Computed values

formula; symmetry; system; method; result
Zr4Co3Cu; Pmm2; -; r²SCAN; worst-axis resistivity scaling figure of merit ρ0 × λ 31.6 ×10⁻¹⁶ Ω m²
VZrPtS6; P3m1; -; PBEsol; magnetic moment 0.1 μB/atom
Sr2ZnSe2F2; P-4m2; -; WC; "elastic tensor component C33 76.39 GPa; elastic tensor component C44 38.15 GPa; Poisson's ratio from the Hill-averaged bulk and shear moduli 0.265; vL (polycrystal) 4.472 km s⁻¹; vt (polycrystal) 2.527 km s⁻¹; ΘD (elastic) 307.2 K"
TiSnBi; Fddd; -; r²SCAN; "titanium electric field gradient (Vzz) -4.17 ×10²¹ V/m²; EFG asymmetry (Ti) 0.46; abs(CQ) for Ti 24.9 MHz; highest Ti NQR frequency 5.23 MHz; tin electric field gradient (Vzz) -31.8 ×10²¹ V/m²; EFG asymmetry (Sn) 0.42"
C6H4Ag2N4; P21/c; holes; r2SCAN + spin-orbit coupling; "maximum power factor per unit relaxation time (PF/τ) at room temperature 7.1 ×10¹⁰ W/(m K² s); maximum power factor per unit relaxation time (PF/τ) at 600 K 16 ×10¹⁰ W/(m K² s); maximum power factor per unit relaxation time (PF/τ) at 900 K 22 ×10¹⁰ W/(m K² s)"
Rb2PbCoO4; I-4; -; r2SCAN+U; "mean atoms-in-molecules (AIM) basin volume for Rb 24.4 Å^3; mean atoms-in-molecules (AIM) basin volume for Pb 18.9 Å^3; mean atoms-in-molecules (AIM) basin volume for Co 12.1 Å^3; mean atoms-in-molecules (AIM) basin volume for O 16.7 Å^3"
AgGaTe3; C2/c; -; r2SCAN+rVV10; "n-type DOS effective mass 1.3 mₑ; Nc at room temperature 3.5e+19 per cm³; energy separation to the next conduction band 0.00 eV; mh* 0.33 mₑ; mdh* 0.87 mₑ; VB effective density of states at room temperature 2e+19 per cm³"
Ca2ZrPt4Ge3; P-4m2; -; r²SCAN; "calcium electric field gradient (Vzz) -0.71 ×10²¹ V/m²; EFG asymmetry (Ca) 0.36; abs(CQ) for Ca 0.698 MHz; highest Ca NQR frequency 0.148 MHz; zirconium electric field gradient (Vzz) 3.30 ×10²¹ V/m²; EFG asymmetry (Zr) 0.00"
InTi2F8; Immm; -; HSE06; magnitude of the largest Ti magnetic moment within atomic spheres 0.34 μ_B
Zr2Co2Ir; Immm; -; r²SCAN; "shear modulus G 46.0 GPa; Young's modulus E 127 GPa; ν 0.38; crystal density 10.4 g/cm^3; bulk modulus of elasticity 180 GPa; universal anisotropy index A^U 0.84"
Zr2Te3; C2/m; -; r2SCAN+rVV10; worst-axis resistivity scaling figure of merit ρ0 × λ 31.9 ×10⁻¹⁶ Ω m²
SrTcH9; P63/mmc; -; r²SCAN; "abs(CQ) for Tc 6.33 MHz; highest Tc NQR frequency 1.06 MHz"